Calculated properties

[r²SCAN+rVV10] tetragonal In₄As₃S (I-42m, no. 121): cell volume = 458.1 Å³, number of atoms in the cell = 16
[r²SCAN+rVV10] triclinic Pb₂PrI₇ (P-1, no. 2): volume of the unit cell = 449.5 Å³, number of formula units Z = 1
[DFT-r2SCAN] AlScIn2N4 (R-3m): cell volume V (hexagonal axes, 24 atoms) = 270.8 Å³, volume per atom = 11.28 Å³
[r²SCAN+rVV10] trigonal Li₃InO₃ (P-31m, no. 162): unit cell volume = 138.9 Å³, number of atoms in the cell = 14